| compound | space group | functional | result |
|---|---|---|---|
| ZnCuBa2O2Se2 | P3m1 | DFT-r2SCAN | cell volume V (Z = 1) 180.7 Å³ |
| Hf2InBiO8 | P2 | DFT-r2SCAN | cell volume V 151.2 Å³; number of formula units Z 1; volume per atom 12.60 Å³ |
| wurtzite InSb | P6_3mc | DFT-PBEsol | cell volume V 138.7 Å³; number of formula units Z 2 |
| LiBiO3 | C2/m | DFT-HSE06 | cell volume V 256.6 Å³; number of atoms in the cell 20 |